Calculated properties

Crystal & Symmetry & Method & Remark & Result \\
\hline
Cs$_{2}$RbAs$_{2}$Cl$_{9}$ & P$\bar{3}$m1 & r2SCAN+rVV10 & - & single-axis rms displacement u$_{rms}$ (Cs, 0 K) 0.050 Å; single-axis rms displacement u$_{rms}$ (Rb, 0 K) 0.067 Å; single-axis rms displacement u$_{rms}$ (As, 0 K) 0.047 Å; single-axis rms displacement u$_{rms}$ (Cl, 0 K) 0.068 Å \\
Zn$_{2}$Pt$_{3}$O$_{8}$ & C2/m & DFT-r2SCAN & elastically unstable & elastic constant C$_{11}$ 154 GPa; elastic constant C$_{12}$ 83.2 GPa; elastic constant C$_{13}$ 135 GPa; elastic constant C$_{22}$ 299 GPa; elastic constant C$_{23}$ 119 GPa; elastic constant C$_{33}$ 310 GPa \\